DFT results

Compound & Symmetry & Method & Result \\
\hline
monoclinic SrMgP$_{2}$O$_{7}$ & P2$_{1}$/c, No. 14 & HSE & unit cell volume 567.6 Å³; number of formula units Z 4; volume per atom 12.90 Å³ \\
orthorhombic Fe$_{2}$CoCu & Pmmm, No. 47 & GGA-PBEsol & conventional cell volume 43.88 Å³; number of atoms in the cell 4 \\
trigonal RbMgAsCl$_{6}$ & P312, No. 149 & PET-OMat-S (machine-learned potential) & volume of the conventional unit cell 278.2 Å³; number of atoms in the cell 9 \\
monoclinic Rh$_{5}$Bi$_{8}$ & C2/m, No. 12 & r2SCAN+rVV10 & unit-cell volume 622.4 Å³; number of atoms in the cell 26 \\
orthorhombic In$_{2}$SMoO$_{8}$ & Cmmm, No. 65 & MACE-MPA-0 (machine-learned potential) & cell volume V (Z = 2) 276.1 Å³; volume per atom 11.50 Å³ \\
rhombohedral HfZnO$_{3}$ & R32, No. 155 & GGA-PBEsol & conventional cell volume (hexagonal axes, Z = 6) 345.3 Å³ \\
trigonal NbSi$_{3}$C$_{2}$Ge$_{2}$ & P3m1, No. 156 & GFN1-xTB (tight binding) & unit cell volume 122.4 Å³; number of formula units Z 1 \\
cubic PdAl$_{2}$ & Fm-3m, No. 225 & GGA-PBEsol & unit cell volume 203.9 Å³; number of atoms in the cell 12; volume per atom 17.00 Å³ \\
orthorhombic Zn$_{5}$Ir$_{6}$Al & Immm, No. 71 & SevenNet-0 (machine-learned potential) & volume of the conventional unit cell 335.2 Å³; number of formula units Z 2 \\
fluorite-type BaCl$_{2}$ & - & PBEsol+D3(BJ) & volume of the unit cell (Z = 4) 370.1 Å³ \\
spinel ZnCo$_{2}$O$_{4}$ & - & revTPSS & volume of the unit cell 530.9 Å³; number of atoms in the cell 56 \\
HfSnS4 & I-4 & PET-OMat-S (machine-learned potential) & volume of the conventional unit cell 375.9 Å³; number of atoms in the cell 12 \\